Computed values

| Formula | Theory | DOS at the Fermi level [per eV per atom] |
|---|---|---|
| quadruple perovskite SmCu3Mn4O12 | r²SCAN+U | 0.14 |